With revTPSS, we obtain for the tin rhenium selenide SnReSe$_{4}$ (P2/m, #10) (remark: another spin order may be lower) a net moment per formula unit of 1.08 μB.
With DFT-r2SCAN, we obtain for the rhodium telluride Rh$_{7}$Te$_{10}$ (P$\bar{1}$, #2) a total magnetic moment of 0.00 μB per formula unit.
With TPSS, we obtain for ReW2TaS8 (P-6m2) (remark: another spin order may be lower) a magnetic moment per formula unit of 0.57 μB.
Calculations on Na$_{3}$Cr$_{3}$GeSe$_{8}$ (R$\bar{3}$m, #166) with DFT-r2SCAN yield a magnetic moment of 0.00 μB/formula unit.